Simulation summary

Ga4BaO7 (Pmn21) / r2SCAN meta-GGA / shear modulus G 27.2 GPa / E 67.0 GPa / lateral contraction ratio ν 0.23 / crystal density 5.13 g/cm^3 / hydrostatic bulk modulus 41.5 GPa / universal anisotropy index A^U 0.22